At the non-SCC DFTB (tight binding) level, β-cristobalite SiO2 [I-42d] (-3% biaxial strain in the (110) plane) shows an energy relative to the unstrained cell of 8.144 meV/atom and a mean in-plane stress, positive in tension of -3.183 GPa.
At the GFN1-xTB (tight binding) level, orthorhombic SiC [Cmmm] (applied [010]–[100] shear of +4.5%) shows an energy relative to the unstrained cell of 1.309 meV/atom and a shear stress of 0.621 GPa.
According to DFT-PBE, AgAlS2 [P3m1] (-0.75% uniaxial strain along [0001]) has an energy relative to the unstrained cell of 0.494 meV/atom and a uniaxial stress, positive in tension of -1.092 GPa.
According to DFT (LDA), SiGe [P-6m2] (+1.2% biaxial strain in the (0001) plane) has an energy relative to the unstrained cell of 3.902 meV/atom and a mean in-plane stress, positive in tension of 2.476 GPa.
According to DFT-PBE, CdHgS2 [P3m1] (-2.4% biaxial strain in the (10-10) plane) has an energy relative to the unstrained cell of 7.187 meV/atom and a mean in-plane stress, positive in tension of -1.761 GPa.
At the PET-OMat-S (machine-learned potential) level, Sn3GeO8 [Pmmm] (+0.75% shear strain between [001] and [010]) shows an energy relative to the unstrained cell of 0.055 meV/atom and a shear stress of 0.210 GPa.
According to PET-OMat-S (machine-learned potential), zinc blende GaAs [F-43m] ((111)-plane biaxial strain: +3%, cell clamped out of plane) has an energy relative to the unstrained cell of 18.88 meV/atom and a mean in-plane stress, positive in tension of 3.909 GPa.
According to Tersoff (force field), tetragonal ordered Ge0.25Si0.75 [P-4m2] (-0.8% (001) biaxial strain) has an energy relative to the unstrained cell of 1.226 meV/atom and a mean in-plane stress, positive in tension of -1.193 GPa.
At the PET-OMat-S+D3(BJ) (machine-learned potential) level, tetragonal TaSbV2O10 [P4] (+0.8% (001) biaxial strain) shows an energy relative to the unstrained cell of 0.654 meV/atom and a mean in-plane stress, positive in tension of 0.987 GPa.
According to MACE-MPA-0 (machine-learned potential), zinc blende AlAs [F-43m] (-0.75% (001) biaxial strain) has an energy relative to the unstrained cell of 0.814 meV/atom and a mean in-plane stress, positive in tension of -0.745 GPa.
At the PET-OMat-S (machine-learned potential) level, tetragonal Mn2Bi2O3Se2 [I4/mmm] (under uniaxial strain of +2% in the [100] direction) (remark: not the ground state) shows an energy relative to the unstrained cell of 1.948 meV/atom and a uniaxial stress, positive in tension of 1.713 GPa.
According to GFN1-xTB (tight binding), Ga3AlP3As [Cm] (+0.8% biaxial strain in the (001) plane) has an energy relative to the unstrained cell of 0.869 meV/atom and a mean in-plane stress, positive in tension of 0.772 GPa.